r²SCAN gives tetragonal Hf₂VPt [P4/mmm] a unit-cell volume (Z = 1) of 72.28 Å³.